{"compound": "BaSrMgSbAs", "space_group": "Cmc21", "method": "r2SCAN+rVV10 shifted to the HSE06 gap", "n_∞": 2.87, "electronic dielectric constant": 8.22, "n(589 nm)": 3.59, "birefringence Δn at long wavelengths": 0.047, "birefringence at 589 nm": 0.230, "absorption threshold for vertical transitions at α = 1 μm⁻¹ [eV]": 1.97}
{"compound": "CaSbF5", "space_group": "C2/c", "method": "r2SCAN shifted to the HSE06 gap", "n_∞": 1.51, "electronic dielectric constant": 2.29, "n(589 nm)": 1.53, "birefringence Δn at long wavelengths": 0.057, "birefringence at 589 nm": 0.063, "Abbe value": 43}
{"compound": "AgCu2F5", "space_group": "Cmcm", "method": "r2SCAN shifted to the HSE06 gap", "n_∞": 1.70, "electronic dielectric constant": 2.90, "n(589 nm)": 1.75, "birefringence Δn at long wavelengths": 0.196, "birefringence at 589 nm": 0.241, "Abbe value": 17}
{"compound": "C8H5CoKO5", "space_group": "C2/c", "method": "r2SCAN+rVV10 shifted to the HSE06 gap", "n_∞": 1.72, "electronic dielectric constant": 2.96, "n(589 nm)": 1.76, "birefringence Δn at long wavelengths": 0.138, "birefringence at 589 nm": 0.150, "Abbe value": 26}